DFT results

Formula	Space group	Theory	Maximum local spin magnetic moment μ<sub>spin</sub> within a sphere [μ_B]
GaCrS3	C2/c	r2SCAN meta-GGA	2.74